Within PBEsol, Hg4TeSe2S (P-42m, No. 111) (remark: doubtful) is found to have a conventional cell volume of 235.6 Å³ and a number of formula units Z of 1. Within r²SCAN, ZnPdSm (P-62m, No. 189) is found to have a unit cell volume (Z = 3) of 181.9 Å³. Sn2Rh2La (P4/nmm, No. 129) was studied in r²SCAN, where its conventional cell volume equals 218.3 Å³ and its number of atoms in the cell equals 10. Zn3Co4Mg (P4/mmm, No. 123) was studied in r²SCAN, where its unit cell volume equals 100.6 Å³ and its number of formula units Z equals 1. NiAs-type aluminium arsenide was studied in HSE06, where its unit cell volume equals 72.01 Å³ and its number of formula units Z equals 2. Within PET-OMat-S (machine-learned potential), InAg4La (Cmmm, No. 65) is found to have a unit cell volume (12 atoms) of 270.2 Å³. Within r²SCAN, CuAg2Ta (P4/mmm, No. 123) is found to have a conventional cell volume of 63.44 Å³ and a number of formula units Z of 1. Within PBE, hexagonal lithium cadmium borate is found to have a unit cell volume of 202.3 Å³ and a number of formula units Z of 3. Within LDA, NbHf2TiO8 (Pmmm, No. 47) is found to have a conventional cell volume (12 atoms) of 137.8 Å³. Within PET-MAD-S 1.6 (machine-learned potential), V2B3 (Cmcm) is found to have a unit cell volume of 164.3 Å³ and a number of atoms in the cell of 20. GeCSi2O8 (C2, No. 5) was studied in PBE, where its cell volume (24 atoms) equals 296.9 Å³ and its volume per atom equals 12.37 Å³. Within r²SCAN, NaPdZn (Cmcm) is found to have a unit cell volume of 418.8 Å³ and a number of atoms in the cell of 24. HfCr6Te (P4/mmm) was studied in r2SCAN+rVV10, where its volume of the conventional unit cell equals 123.6 Å³ and its number of atoms in the cell equals 8. CoV (Pm-3m, No. 221) was studied in BLYP, where its volume of the conventional unit cell equals 25.19 Å³ and its number of formula units Z equals 1. Hg3Tl2Se4 (C2/c, No. 15) was studied in PBE, where its unit cell volume (36 atoms) equals 1143 Å³. Hf3SiO8 (I-42m, No. 121) was studied in HSE06, where its unit cell volume equals 253.2 Å³, its number of formula units Z equals 2 and its volume per atom equals 10.55 Å³. Within r²SCAN, β-cadmium tellurite is found to have a volume of the conventional unit cell of 1210 Å³ and a number of atoms in the cell of 80. Co3VTi2 (P-3m1, No. 164) was studied in r²SCAN, where its unit cell volume equals 77.40 Å³ and its number of formula units Z equals 1. Within r²SCAN, Bi2CaO4 (Fd-3m, No. 227) is found to have a cell volume V (Z = 8) of 983.7 Å³ and a volume per atom of 17.57 Å³. Within r²SCAN, cadmium silicon diarsenide (CdSiAs2) (Aem2, No. 39) is found to have a unit cell volume (32 atoms) of 775.4 Å³. Pb2ZnCdAs4 (I-4, No. 82) was studied in r2SCAN+rVV10, where its volume of the unit cell equals 445.6 Å³, its number of atoms in the cell equals 16 and its volume per atom equals 27.85 Å³. Within r²SCAN, Bi5MgDy4 (R-3m, No. 166) is found to have a cell volume (hexagonal axes, Z = 3) of 932.7 Å³ and a volume per atom of 31.09 Å³. zirconium silicon telluride (ZrSiTe) (P4/nmm, No. 129) was studied in PET-MAD-S 1.6 (machine-learned potential) (remark: doubtful: it relaxed to a cell whose proportions differ from the given one's by over 8%), where its conventional cell volume equals 139.4 Å³, its number of atoms in the cell equals 6 and its volume per atom equals 23.23 Å³. NiCuPt (P3m1, No. 156) was studied in r²SCAN, where its volume of the unit cell (6 atoms) equals 77.23 Å³. Within HSEsol, Nb2Ta2AsP3 (Pmm2, No. 25) is found to have a volume of the unit cell of 125.8 Å³, a number of formula units Z of 1 and a volume per atom of 15.73 Å³. Sc2Y5LaO12 (P1, No. 1) was studied in PBEsol, where its conventional cell volume equals 284.4 Å³ and its number of atoms in the cell equals 20. GeSiC2 (P3m1) was studied in PBEsol (remark: doubtful: the cell isn't fully relaxed), where its cell volume equals 138.3 Å³ and its number of formula units Z equals 3. Within PBE, Zr2NCl (P-6m2, No. 187) is found to have a volume of the unit cell of 60.85 Å³, a number of formula units Z of 1 and a volume per atom of 15.21 Å³. BaNaPoBr (P4/nmm, No. 129) was studied in r²SCAN, where its cell volume V (8 atoms) equals 289.8 Å³. Within PET-OMat-S (machine-learned potential), Cu4ZrMg (F-43m, No. 216) is found to have a conventional cell volume of 350.0 Å³ and a number of formula units Z of 4. YSbI6 (R3, No. 146) was studied in r2SCAN+rVV10, where its cell volume V (hexagonal axes) equals 1004 Å³ and its number of atoms in the cell equals 24. CuIrCa4 (C2/c, No. 15) was studied in r²SCAN, where its unit cell volume (24 atoms) equals 669.6 Å³.